Calculated properties

Compound	Space group	Theory	Result
CrClF	Pmmn	PBE	unit-cell volume 139.7 Å³; number of formula units Z 2
tetragonal Li$_5$NiOF$_5$	P4/mmm	r2SCAN	unit-cell volume (Z = 1) 99.48 Å³
KZnAs	P63/mmc	r2SCAN	unit-cell volume 157.3 Å³; number of formula units Z 2; volume per atom 26.22 Å³
CdI2-type SiS$_2$	-	rVV10	unit-cell volume 55.96 Å³; number of atoms in the cell 3; volume per atom 18.65 Å³
tetragonal Sr$_2$NbTiO$_6$	P4/mmm	SevenNet-0 (machine-learned potential)	unit-cell volume 130.2 Å³; number of formula units Z 1
Sn2SSe3	C2	PBEsol	unit-cell volume 710.2 Å³; number of formula units Z 4
trigonal Pb$_4$Zn$_2$Se$_5$Te	P$\bar{3}$m1	BEEF-vdW	unit-cell volume (12 atoms) 334.9 Å³
(PHI3)(PO2I2)	P1	optB86b-vdW	unit-cell volume 333.4 Å³; number of atoms in the cell 10
tetragonal CaCoNiGa$_2$	P4$_2$/mmc	PBEsol	unit-cell volume 160.7 Å³; number of atoms in the cell 10
monoclinic Au$_2$InSb	P2$_1$/m	PET-OMat-S (machine-learned potential)	unit-cell volume (8 atoms) 184.6 Å³; volume per atom 23.07 Å³
orthorhombic Ti$_4$ZnPt	Cmmm	PBEsol	unit-cell volume (Z = 2) 186.7 Å³; volume per atom 15.56 Å³
WPt3Si4	Pm	PET-OMAD-S (machine-learned potential)	unit-cell volume (Z = 1) 118.6 Å³
orthorhombic Gd$_2$Rh$_2$Pb	Cmmm	r2SCAN+rVV10	unit-cell volume 223.8 Å³; number of formula units Z 2
rhombohedral Al$_2$AsSb	R3m	PET-OMAD-S (machine-learned potential)	unit-cell volume (hexagonal axes) 311.2 Å³; number of formula units Z 3
trigonal NiFe$_2$SnS$_6$	P$\bar{3}$m1	r2SCAN	unit-cell volume 207.2 Å³; number of atoms in the cell 10
cubic PbSrSn$_2$O$_6$	Fm$\bar{3}$m	MACE-MPA-0 (machine-learned potential)	unit-cell volume (Z = 4) 556.2 Å³
hexagonal MnSe	P6$_3$/mmc	PBEsol	unit-cell volume (4 atoms) 70.90 Å³
rhombohedral Li$_8$SbS$_6$	R$\bar{3}$	r2SCAN	unit-cell volume (hexagonal axes) 760.5 Å³; number of atoms in the cell 45; volume per atom 16.90 Å³
tetragonal WNi$_3$	I4/mmm	r2SCAN	unit-cell volume (Z = 2) 92.69 Å³
tetragonal CsBrO$_4$	I4$_1$/amd	r2SCAN+rVV10	unit-cell volume 464.9 Å³; number of atoms in the cell 24
C14 Laves phase UNi$_2$	-	PBEsol	unit-cell volume (Z = 4) 164.9 Å³
NbMo2VSi4	Pmm2	r2SCAN	unit-cell volume 117.4 Å³; number of atoms in the cell 8
LaScGa2	Cmmm	HSE06	unit-cell volume (Z = 2) 180.5 Å³; volume per atom 22.56 Å³
tetragonal MgPd$_6$In	P4/mmm	PET-OMAD-S (machine-learned potential)	unit-cell volume (8 atoms) 122.1 Å³
monoclinic CuHgCo$_2$S$_4$	P2/m	PBEsol	unit-cell volume (Z = 1) 132.2 Å³
ScB5N6	Amm2	SevenNet-0+D3(BJ) (machine-learned potential)	unit-cell volume 226.2 Å³; number of atoms in the cell 24
rhombohedral Zr$_3$Mo$_2$	R$\bar{3}$m	PBEsol	unit-cell volume (hexagonal axes, 15 atoms) 284.5 Å³
SrO2	I4/mmm	r2SCAN+rVV10	unit-cell volume 82.26 Å³; number of formula units Z 2; volume per atom 13.71 Å³
rhombohedral Sr$_2$SnPbH$_{12}$	R$\bar{3}$	LDA	unit-cell volume (hexagonal axes, Z = 3) 519.7 Å³
tetragonal Zn$_3$Cu	I4/mmm	PBEsol	unit-cell volume 103.4 Å³; number of atoms in the cell 8; volume per atom 12.93 Å³
Nb4Ni3Os9	P4/mmm	r2SCAN	unit-cell volume (16 atoms) 227.7 Å³
orthorhombic Si$_4$Ge$_3$Sn	Cmm2	r2SCAN	unit-cell volume (16 atoms) 362.9 Å³; volume per atom 22.68 Å³